Computed values

At the r²SCAN, with independent particles level, Cd2RhTh in Cmcm (gap: HSE06) shows a thickness for an optical density of 3 at 193 nm of 57 nm, a film's refractive index n at 193 nm of 1.08 and a film's extinction coefficient k at 193 nm of 1.97.